Simulation summary

compound & space group & system & method & σ$_{BEEF}$-vdW(ΔE$_{ads}$(H)) [eV] & σ$_{BEEF}$-vdW(ΔE$_{ads}$(N)) [eV] & spread of the difference between the H* and N* binding energies across the BEEF-vdW ensemble [eV] \\
\hline
BiNb$_{11}$Te$_{16}$ (001) surface & Pm & slab: large & the study of adsorption in BEEF-vdW (on RPBE's structures) & 0.08 & 0.19 & 0.15 \\